Computed values

| Formula | Space group | Case | Functional | Result |
|---|---|---|---|---|
| copper magnesium vanadium oxide CuMg<sub>2</sub>V<sub>2</sub>O<sub>8</sub> | #14 | - | r²SCAN+U | B<sub>0</sub> 114 GPa |
| Hf-Nb-Pt compound Hf<sub>2</sub>NbPt | #123 | - | r2SCAN meta-GGA | Fermi-level density of states g(E<sub>F</sub>) in the presence of SOC 0.80 per eV per atom; SOC-corrected cohesive energy 6.46 eV/atom |
| rubidium metaphosphate | #63 | - | r2SCAN meta-GGA | average Bader volume of Rb 28.3 Å³; average Bader volume of P 2.9 Å³; average Bader volume of O 19.0 Å³ |
| Sr-Ca-Au-Bi compound SrCaAu<sub>2</sub>Bi<sub>2</sub> | #164 | - | r²SCAN+rVV10 | unscreened plasma energy of the conduction electrons 1.55 eV; minimum principal-axis bare plasma energy ħω_p,min 0.67 eV; lowest plasmon energy ħω_pl 11.15 eV; absorptance averaged over the solar spectrum in the opaque limit 50 %; visible light transmission (VLT) through a 10 nm film 15 %; spectral width of the hyperbolic regime 0.00 eV |
| Rb2ScInTe4 | I-42m | - | r²SCAN+rVV10 | first-neighbor distance r(In–Te) 2.82 angstrom; first-neighbor distance r(Sc–Te) 2.82 angstrom; shortest Rb–Rb bond length 3.64 angstrom |
| PdSiTe<sub>2</sub> | #122 | (211) slab | r²SCAN+rVV10 | surface energy per unit area 0.2 J m⁻² |
| FeCo2Ni | I-4m2 | - | r2SCAN meta-GGA | plasma energy 6.70 eV; root mean square (RMS) electron velocity on the Fermi surface 5.28 ×10⁵ m/s; ρλ 7.36 ×10⁻¹⁶ Ω m²; minimum plasma frequency 6.54 eV; plasma frequency along the direction where it is highest 6.78 eV; ρλ product along the best axis 6.81 ×10⁻¹⁶ Ω m² |
| zinc iron iridium oxide ZnFeIrO<sub>6</sub> | #163 | (0001) slab, terminated by Zn over 3 O, from the bulk band edges | HSE06 hybrid DFT | surface electron affinity χ 4.7 eV |
| PtSi3As2 | P1 | - | r2SCAN meta-GGA | distance to the convex hull 0.0 meV/atom; E<sub>coh</sub> per atom 4.57 eV/atom; density ρ 6.39 g/cm^3; formation energy with SOC -0.326 eV/atom |
| Na5FeCl8 | Cmmm | - | r²SCAN + SOC | magnetocrystalline anisotropy constant 0.051 MJ/m³; magneto-crystalline anisotropy energy E<sub>MCA</sub> 0.11 meV per magnetic atom |
| silver plutonium oxide Ag<sub>2</sub>Pu<sub>2</sub>O<sub>7</sub> | #12 | - | r²SCAN+U | first-neighbor distance r(Pu–O) 1.84 angstrom; first-neighbor distance r(Ag–O) 2.29 angstrom |
| C22H14N2 | P-1 | - | r²SCAN+rVV10 | B<sub>0</sub> 13 GPa |